Calculated properties

According to DFT (r2SCAN), WFePd14 in P4/mmm has a tungsten electric field gradient (Vzz) of -3.15 ×10²¹ V/m², a (Vxx − Vyy)/Vzz at the W site of 0.00, an iron electric field gradient (Vzz) of -2.10 ×10²¹ V/m² and a (Vxx − Vyy)/Vzz at the Fe site of 0.00.

At the DFT (r2SCAN) level, La3Ir2Ge7 in Cmmm shows a CIELAB lightness L* of 78, an a* value of -3, a CIELAB yellow-blue coordinate b* of 2 and a C* of 4.

According to DFT (r2SCAN), Sc5Al2Te2 in Cmce has a spontaneous magnetization of 0.096 T and an electron spin polarisation at εF of 25 %.

At the HSE06+BSE level, RbK2ScCl6 in R-3 shows a lowest direct exciton binding energy of 2.337 eV, an optical gap (lowest bright exciton) of 3.903 eV and a refractive index at 589 nm including excitonic effects of 1.747.

According to DFT (r2SCAN), Mg2Zn3 in Cmce has a bulk resistivity times mean free path along the axis where the product is largest of 25.0 ×10⁻¹⁶ Ω m².

At the DFT (r2SCAN) level, Hg2CdS3 in Cc shows a net magnetic moment μ of 0.00 μB per atom.

According to r2SCAN with HSE06 band edges, B replacing Ge in FeSi-type RuGe (Δμ at the growth limit of lowest defect ΔHf) has an E_form (EF at midgap) of 1.43 eV.

According to r2SCAN+D3(BJ)-ATM, MgHg2ZnSe4 in R3m has a formation energy per atom of -0.67 eV/atom.

According to SevenNet-0 (machine-learned potential), CsLaHgBr6 in P312 (external pressure of 1 GPa) (remark: without LO-TO splitting) has a highest phonon wavenumber at q = 0 (without LO–TO splitting) of 150 cm-1.

According to DFT (r2SCAN), Zr2Ni2AlSb in I-42d has an E_above_hull of 0.0 meV/atom, an atomization energy per atom of 5.24 eV/atom, a density of 6.82 g/cm³ and a heat of formation with spin-orbit effects included of -0.764 eV/atom.

At the r2SCAN+U level, the (110) MnCrSnO6 surface in P42nm (2 O termination above O) shows a vertical relaxation of surface oxygen (negative towards the centre of the slab) of -0.07 Å.

According to DFT (r2SCAN), TmCuSi in P63/mmc has a phonon cutoff frequency of 375 cm-1, a first moment of the normalized phonon density of states of 178 cm-1, a Debye temp. (from avg. phonon frequency) of 342 K, a largest phonon band gap of 88 cm-1, a zero-point energy (ZPE) of 33.1 meV/atom and a constant-volume specific heat capacity at 298 K of 0.266 J g⁻¹ K⁻¹.

According to DFT (r2SCAN), ScCuP2 in P4/nmm has a free-carrier plasma frequency of 5.15 eV, a square root of the mean-square Fermi velocity of 9.14 ×10⁵ m/s, a resistivity–mean free path product (ρλ) of 18.6 ×10⁻¹⁶ Ω m², a lowest free-carrier plasma energy of 1.55 eV, a largest principal plasma frequency of 6.22 eV and a ρλ along the most favorable axis of 12.9 ×10⁻¹⁶ Ω m².

According to DFT (r2SCAN), La2In in Pnma has a spontaneous magnetization of 0.10 T and an electron spin polarisation at εF of 51 %.

At the DFT (r2SCAN) level, Cu2Ti2O5 in C2/c shows a formation energy per atom of -2.34 eV/atom.

At the DFT (r2SCAN) level, Ag5Zn2 in C2/c shows a reflectance at 450 nm of 79 %, a reflectance at 550 nm of 90 %, a reflectance at 633 nm of 92 % and a reflectance at 650 nm of 92 %.

According to hybrid DFT (HSE06), CdSb2 in I4122 has a lowest ω_opt(Γ) (< 0 if imaginary) of 38.35 cm-1.

According to DFT (r2SCAN), AgInC4N4 in P-43m (external pressure of 3 GPa) (remark: without LO-TO splitting) has a highest phonon wavenumber at q = 0 (without LO–TO splitting) of 2319 cm-1.

At the hybrid DFT (HSE06) level, Sc2Ir3Ga in R-3m (on the lattice of Y2Ir3Ga) shows a DOS near EF (about ±0.2 eV) of 0.509 states/eV per atom.

According to r2SCAN+rVV10, C11H13N3O9Zn in P-1 has an E_above_hull of 154 meV/atom, an atomization energy per atom of 4.87 eV/atom and a density of 1.89 g/cm³.

At the DFT (r2SCAN) level, MnFe2Co2 in R-3m shows a net magnetic moment μ of 2.51 μB per atom.

According to DFT (r2SCAN), ScZrCo4 in F-43m has a volume-normalised absorption cross-section of a small spherical particle in water over 400–700 nm of 12 μm²/μm³ and a volume-normalised absorption cross-section of a small spherical particle in water over 700–1350 nm of 3.6 μm²/μm³.

According to the RPA on formation and cohesion (on r2SCAN's orbitals), Ir5Sn7 in I4mm (remark: from white Sn) has a RPA formation energy of -0.367 eV/atom.

According to DFT (r2SCAN), CaPd6Ga12 in R-3m has a formation energy per atom of -0.49 eV/atom.

At the DFT (r2SCAN) level, the (111) surface of SrPdO3 in C2221 (ending in O over SrO, from the bulk band edges) shows a conduction band minimum below the vacuum level of 3.94 eV.

According to hybrid DFT (HSE06), Cs4AgCdSnSb in Cm has a calculated minimum vertical gap between the valence and conduction bands of 0.90 eV.

At the hybrid DFT (HSE06) level, SrLaCuGaO5 in Cm shows a maximum magnitude of the atomic-sphere moment μ(Cu) of 0.68 μ_B.

According to DFT (r2SCAN), V4SiC2 in Cmcm has an average atomic basin volume of vanadium from Bader analysis of 9.2 Å3, an average atomic basin volume of silicon from Bader analysis of 17.4 Å3 and an average atomic basin volume of carbon from Bader analysis of 10.8 Å3.

At the r2SCAN with HSE06 band edges level, the Pb vacancy in Pb(OH)I in Pnma (reservoirs: phases into which the host would decompose) shows an E_form (EF at midgap) of 1.00 eV.

At the DFT (r2SCAN) level, AuSbO4 in C2/c (remark: doubtful) shows a directional harmonic mean hole mass ⟨1/mh*⟩⁻¹ of 4.080 m_0.

According to DFT (r2SCAN), the (001) MnCoAs surface in Pnma (Mn termination above As) has a magnetic moment within the atomic spheres of the uppermost Mn atoms of 4.08 μ_B and a magnetic moment within the atomic spheres of the uppermost Co atoms of 1.15 μ_B.

According to DFT (r2SCAN), Sr4RhZn3 in Pmm2 has a phonon energy at 50% accumulation of the 77 K electrical resistivity of 8.6 meV.